With HLE16, we obtain for RbAgAu2Se2 (C2/m) (on the lattice of CsAgAu2Se2) an average high-frequency dielectric constant of 3.609 and a direction-averaged n(0) of 1.900.

With DFT (PBEsol), we obtain for Rb₂NaRhH₆ (P3̄m1, No. 164) an average high-frequency dielectric constant of 2.932, a direction-averaged n(0) of 1.712 and a birefringence n∥ − n⊥ relative to the optic axis of -0.044.

Calculations on RbCuS (I4/mmm, No. 139) (starting from the I4/mmm structure) with DFT (PBEsol) yield an average high-frequency dielectric constant of 3.547, a direction-averaged n(0) of 1.883 and a birefringence n∥ − n⊥ relative to the optic axis of -0.239.